Q: What does r2SCAN+U give for triclinic CuNi₂SbO₆ in No. 1?
A: The average Cu Bader charge is 1.28 e, the average Ni Bader charge is 1.40 e, the average Sb Bader charge is 3.00 e and the average O Bader charge is -1.18 e.

Task: estimate the r2SCAN+U result for CaCu3Fe2Sb2O12 in Pn-3.
Answer: average Ca Bader charge 1.62 e, average Cu Bader charge 1.22 e, average Fe Bader charge 1.98 e, average Sb Bader charge 3.06 e and average O Bader charge -1.28 e

Task: estimate the r2SCAN+rVV10 result for Mo2SeS3 in P3m1.
Answer: average Mo Bader charge 1.25 e, average Se Bader charge -0.49 e and average S Bader charge -0.67 e

Q: What does r2SCAN meta-GGA give for tetragonal Y₂Ag₂In in No. 127?
A: The average Y Bader charge is 1.66 e, the average Ag Bader charge is -1.32 e and the average In Bader charge is -0.68 e.

Q: What does r2SCAN+rVV10 give for C20H30N4O10 in P-1?
A: The average C Bader charge is 0.61 e, the average H Bader charge is 0.18 e, the average O Bader charge is -1.25 e and the average N Bader charge is -1.30 e.

Task: estimate the r2SCAN meta-GGA result for tetragonal NbV₃Pd₁₂ in No. 123.
Answer: average Nb Bader charge 1.53 e, average V Bader charge 1.24 e and average Pd Bader charge -0.44 e

Q: What does r2SCAN meta-GGA give for orthorhombic Sc₂TiRh₃ in No. 65?
A: The average Sc Bader charge is 1.57 e, the average Ti Bader charge is 1.48 e and the average Rh Bader charge is -1.54 e.

Q: What does r2SCAN+rVV10 give for monoclinic NaLiSnSe₂ in No. 12?
A: The average Na Bader charge is 0.86 e, the average Li Bader charge is 0.86 e, the average Sn Bader charge is 0.80 e and the average Se Bader charge is -1.26 e.